Simulation summary

r²SCAN run on RuTeSe (P2/m) finished: volume of the conventional unit cell = 125.8 Å³, number of formula units Z = 2